Calculated properties

* Ca₃I₈Tl (space group R3̄m, rhombohedral): r²SCAN+rVV10 wavelength (dip in reflectance) 600 nm, reflectance (dip in reflectance) 9 %
* Cu₂Ga₅Mg₅ (space group C2/m, monoclinic): DFT-r2SCAN wavelength (dip in reflectance) 580 nm, reflectance (dip in reflectance) 70 %
* DyNiP (space group P63/mmc): DFT-r2SCAN wavelength (dip in reflectance) 410 nm, reflectance (dip in reflectance) 27 %
* Sr2MgPd4P3 (space group P-4m2): DFT-r2SCAN wavelength (dip in reflectance) 440 nm, reflectance (dip in reflectance) 26 %